Computed values

Compound & Space group & System & Method & Remark & Result \\
\hline
Tl2BaSn2Te4 & C2/m & +1.5% uniaxial strain along [010] & DFT-PBEsol & - & lowest optical phonon at the zone centre (negative if imaginary) 21.92 cm⁻¹ \\
IrCaAsO$_{6}$ & P-31c & - & DFT-HSE06 & - & sizes of the largest moments within atomic spheres (Ir) 0.90 μB; sizes of the largest moments within atomic spheres (O) 0.10 μB \\
NiGe$_{2}$ (nickel digermanide) & Pnnm & - & DFT-r2SCAN & metallic, and in good metals electrons carry most of the heat & electronic thermal conductivity by Wiedemann Franz at 300 K 47 W/(m K); bulk over shear modulus 1.94; longitudinal sound speed 5.22 km/s; transverse sound speed 2.88 km/s; mean sound speed 3.21 km/s; Debye temperature 385 K; minimum lattice thermal conductivity 0.99 W/(m K) \\
calcium cobalt germanide (CaCo$_{5}$Ge$_{3}$) & Cmcm & - & DFT-r2SCAN & - & field gradient Vzz (Ca) 2.21 ×10²¹ V/m²; field gradient's asymmetry (Ca) 0.52; quadrupole coupling size (Ca) 2.18 MHz; highest NQR line (Ca) 0.453 MHz \\
V$_{6}$IrGa intermetallic & Pm-3 & - & r²SCAN-L & - & volume 14 Å³/atom \\
Pt$_{4}$TiSSe$_{9}$ & P3m1 & - & r²SCAN+rVV10 & - & formation energy -0.6 eV/atom \\
R32 Ni3Se2(01-12) on F-43m GaAs(100), fit 2 & - & - & r²SCAN+rVV10 & - & shortest distance across 2.32 Å \\
barium technetium oxide (BaTcO$_{3}$) & Pm-3m & - & DFT-HSE06 & - & magnetic moment 0.0 μB/atom \\
Sr4Bi2O & I4mm & - & r²SCAN + spin-orbit coupling & The undoped crystal's own electrons and holes change the coefficient by 10 μV/K or more up to 10¹⁸ per cm³ at 900 K, and the second set's often at heavier doping and lower temperature too. Those values hang on the gap, and on giving electrons and holes the same relaxation time. r2SCAN usually makes a gap too narrow. HSE06 gives these bands a gap of 0.88 eV & undoped Seebeck coefficient with scattering by density of states (600 K) -279 μV/K; undoped Seebeck coefficient with scattering by density of states (900 K) -205 μV/K \\
Be2AlCN & P63/mmc & - & DFT-r2SCAN & - & volume 8 Å³/atom \\
Ag2GeS3 & Cmc21 & - & DFT-r2SCAN & - & cohesive energy 3.38 eV per atom \\
HfN2 & Pa-3 & (221) surface & DFT-r2SCAN & perhaps lowered by a distortion & surface energy 1.2 J/m2 \\